* Ga2NP (space group #156): MACE-MPA-0 (machine-learned potential) cell volume (Z = 2) 129.0 Å³
* GeO8Zr3 (space group #215): DFT-r2SCAN cell volume (Z = 1) 130.0 Å³
* GeIr3 (space group #140): DFT-r2SCAN cell volume (16 atoms) 228.3 Å³, volume per atom 14.27 Å³
* Re2SSe3 (space group P-3m1): r2SCAN+rVV10 cell volume 232.4 Å³, number of formula units Z 2, volume per atom 19.37 Å³
* AgHfSi2 (space group #129): DFT-PBEsol cell volume (Z = 2) 130.0 Å³, volume per atom 16.25 Å³
* Mg2PbS3 (space group #164): MACE-MPA-0 (machine-learned potential) cell volume 124.9 Å³, number of atoms in the cell 6, volume per atom 20.82 Å³
* In4NSb3 (space group #156): TM cell volume 233.6 Å³, number of formula units Z 1
* L12 LuAl3 (space group Pm-3m): DFT-r2SCAN cell volume 71.96 Å³, number of formula units Z 1
* CsBeCl3 (space group C2/m): optPBE-vdW cell volume 573.2 Å³, number of atoms in the cell 20
* Co3IrSi4 (space group #146): GFN1-xTB (tight binding) cell volume (hexagonal axes, Z = 3) 296.7 Å³, volume per atom 12.36 Å³
* Nb2Se6Sn (space group #164): r2SCAN+rVV10+SOC cell volume (9 atoms) 211.5 Å³
* B2NP (space group R3m): PW91 cell volume (hexagonal axes, 12 atoms) 108.1 Å³
* LaCo2Al9 (space group Cmc21): DFT-r2SCAN cell volume 800.2 Å³, number of atoms in the cell 48, volume per atom 16.67 Å³
* HfTaTe2Zr2 (space group #99): r2SCAN+rVV10 cell volume (Z = 1) 143.7 Å³
* Cu3Se4 (space group Amm2): DFT-r2SCAN cell volume 288.7 Å³, number of formula units Z 2, volume per atom 20.62 Å³
* AgAuBr2 (space group P3m1): PET-OMat-S+D3(BJ) (machine-learned potential) cell volume (8 atoms) 210.3 Å³, volume per atom 26.29 Å³